r2SCAN shifted to the HSE06 gap predicts that monoclinic CrP$_{2}$O$_{8}$ (C2/c, No. 15) has a calculated absorption onset energy minus bandgap of 0.09 eV, an absorption threshold for vertical transitions at α = 10 μm⁻¹ of 2.01 eV and a theoretical maximum power conversion efficiency of a 0.5 μm thick solar cell from direct absorption of 21.4 %.

r2SCAN shifted to the HSE06 gap predicts that orthorhombic BaMnO$_{2}$Se (Cmcm, No. 63) has a calculated absorption onset energy minus bandgap of 0.09 eV, an absorption threshold for vertical transitions at α = 10 μm⁻¹ of 2.92 eV, a direct absorption coefficient at 589 nm of 4.4 per μm and a theoretical maximum power conversion efficiency of a 0.5 μm thick solar cell from direct absorption of 28.0 %.

r2SCAN+rVV10 shifted to the HSE06 gap predicts that RbUO3I (P21/m) has a calculated absorption onset energy minus bandgap of 0.06 eV, an absorption threshold for vertical transitions at α = 10 μm⁻¹ of 2.88 eV, a direct absorption coefficient at 589 nm of 0.00 per μm and a theoretical maximum power conversion efficiency of a 0.5 μm thick solar cell from direct absorption of 8.8 %.

r2SCAN+rVV10 shifted to the HSE06 gap predicts that trigonal Rb$_{3}$Na$_{2}$TlBi$_{2}$ (P3m1, No. 156) has a calculated absorption onset energy minus bandgap of 0.36 eV, an absorption threshold for vertical transitions at α = 10 μm⁻¹ of 1.18 eV, a direct absorption coefficient at 589 nm of 45 per μm and a theoretical maximum power conversion efficiency of a 0.5 μm thick solar cell from direct absorption of 18.7 %.

r2SCAN+rVV10 shifted to the HSE06 gap gives monoclinic TlAuI$_{3}$ (C2/m, No. 12) a calculated absorption onset energy minus bandgap of 0.03 eV, a direct absorption coefficient at 589 nm of 30 per μm and a theoretical maximum power conversion efficiency of a 0.5 μm thick solar cell from direct absorption of 30.2 %.

r2SCAN+rVV10 shifted to the HSE06 gap predicts that Rb2PbNpS4 (P2/m) has a calculated absorption onset energy minus bandgap of 0.14 eV, an absorption threshold for vertical transitions at α = 10 μm⁻¹ of 3.63 eV, a direct absorption coefficient at 589 nm of 2.7 per μm and a theoretical maximum power conversion efficiency of a 0.5 μm thick solar cell from direct absorption of 21.2 %.

r2SCAN shifted to the HSE06 gap gives LiBS3 (Pnma) a calculated absorption onset energy minus bandgap of 0.58 eV, an absorption threshold for vertical transitions at α = 10 μm⁻¹ of 4.95 eV, a direct absorption coefficient at 589 nm of 0.00 per μm and a theoretical maximum power conversion efficiency of a 0.5 μm thick solar cell from direct absorption of 5.3 %.

r2SCAN+rVV10 shifted to the HSE06 gap gives triclinic K$_{2}$SnSe$_{3}$ (P-1, No. 2) a calculated absorption onset energy minus bandgap of 0.06 eV, an absorption threshold for vertical transitions at α = 10 μm⁻¹ of 3.02 eV, a direct absorption coefficient at 589 nm of 0.00 per μm and a theoretical maximum power conversion efficiency of a 0.5 μm thick solar cell from direct absorption of 9.1 %.